Calculated properties

Crystal	Symmetry	Case	Method	Remark	Result	experimental value
Ni6CuAgGa4	I4/mmm, no. 139	under biaxial strain of +1% in the (100) plane	DFT-HSE06	-	calculated Eg 0.00 eV	-
amorphous Ti0.7Y0.3O1.85–AlGaAs2 interface	-	-	r²SCAN with hybrid band edges	a learned potential made the glass; this method failed its lab check	CBO (barrier for electrons) 0.202 eV; VBO (barrier for holes) 2.969 eV	-
Y6N5	C2/m, no. 12	-	DFT-r2SCAN	-	interband part of Im ε(ω) at a photon energy of 3 eV 4.6; interband part of Im ε(ω) at a photon energy of 5 eV 4.2	-
CoPdIn2	P4/mmm, no. 123	-	DFT-r2SCAN	-	interband part of Im ε(ω) at a photon energy of 0.5 eV 20; interband part of Im ε(ω) at a photon energy of 0.75 eV 19; interband part of Im ε(ω) at a photon energy of 1 eV 10; interband part of Im ε(ω) at a photon energy of 1.25 eV 9.6; interband part of Im ε(ω) at a photon energy of 1.5 eV 9.4; interband part of Im ε(ω) at a photon energy of 2 eV 14	-
Ta2Ni9Ge	P4/mmm, no. 123	-	DFT-r2SCAN	-	mean imaginary dielectric constant ε₂ due to interband transitions at wavelengths of 800 to 2500 nm 42	-
Sc2Pt3Cu4	C2/m, no. 12	-	DFT-r2SCAN	-	electric field gradient (EFG) Vzz at scandium nuclei 2.78 ×10²¹ V/m²; Sc quadrupolar asymmetry parameter ηQ 0.07; magnitude of e²qQ/h at the Sc site 14.8 MHz; highest zero-field quadrupole resonance frequency of the Sc nuclei 3.17 MHz	-
Fm-3m BaO(100) on C2/c V2Se9(110)	-	-	r²SCAN+rVV10 with HSE06 band edges	-	valence band discontinuity ΔEv (positive if higher in BaO) -0.06 eV; conduction band discontinuity ΔEc (positive if higher in BaO) 1.64 eV	-
Ba2Zn3InGa4	P-4m2	-	DFT-r2SCAN	-	free-carrier plasma energy without interband screening 4.94 eV; minimum unscreened plasma energy over polarizations 3.78 eV; position of the lowest plasmon resonance 11.24 eV; αs (opaque sample) 39 %; visible transmittance T_vis at a film thickness of 10 nm 24 %; hyperbolic spectral bandwidth Δ(ħω) 0.00 eV	-
TiPd2	I4/mmm, no. 139	-	AM05	-	average volume per atom 14.9 Å³/atom	-
Ba2CuPO	P21/m	-	DFT-r2SCAN	-	closest Cu–O contact distance 2.07 Å; closest Cu–P contact distance 2.33 Å; closest Ba–O contact distance 2.60 Å	-
Y5Ru2Sb	I4/mcm, no. 140	121Sb Mössbauer parameters	DFT-r2SCAN	-	Sb isomer shift δ (vs. InSb) 1.43 mm/s; nuclear quadrupole coupling constant of antimony 0.11 mm/s; electric field gradient (EFG) Vzz at antimony nuclei -0.25 ×10²¹ V/m²; Sb quadrupolar asymmetry parameter ηQ 0.00	-
rhombohedral Bi2Se3	-	-	DFT-r2SCAN	-	calculated minimum direct band gap 0.84 eV	band gap = 0.28 eV (tetradymite type)
VAl4	Cm, no. 8	-	DFT-r2SCAN	-	formation energy per atom -0.17 eV atom⁻¹	-
AlGeP	P3m1, no. 156	-	DFT-PBEsol	-	minimum optical phonon frequency ω_min at the Γ point (imaginary modes negative) 68.00 cm^-1	-
Ca2OBrF	C2/m, no. 12	-	DFT-r2SCAN	-	energy above hull (E_hull) 60 meV atom⁻¹; atomization energy per atom 5.05 eV atom⁻¹; density ρ 3.31 g/cm^3	-
Rb2SnCl6	Fm-3m, no. 225	conduction-band electrons	HSE06 + spin-orbit coupling	-	Seebeck coefficient S at T = 900 K and doping concentration 1e+18 cm⁻³ -542 uV/K; Seebeck coefficient S at T = 900 K and doping concentration 1e+19 cm⁻³ -345 uV/K; Seebeck coefficient S at T = 900 K and doping concentration 1e+20 cm⁻³ -163 uV/K	-